BaB2C4 [Ama2] by r2SCAN meta-GGA -> volume of the conventional unit cell 372.4 Å³, number of formula units Z 4, volume per atom 13.30 Å³
HfTiAu2Cu2In2 [I-4] by GGA-PBEsol -> unit cell volume 550.2 Å³, number of atoms in the cell 32
K3Nd2Sb3 [C2/m] by r2SCAN+rVV10 -> unit cell volume (Z = 2) 608.8 Å³
RuCaO3 [R-3] by r2SCAN meta-GGA -> cell volume V (hexagonal axes, 30 atoms) 375.0 Å³, volume per atom 12.50 Å³